Within r²SCAN, the (0001) face of LuV17B36 [P6/mmm, hexagonal] is found to have an E_surf of 2.82 J m-2.

Within r2SCAN+rVV10, Cu3SbTe4 [I-42m, tetragonal] is found to have an E_form of -0.06 eV per atom.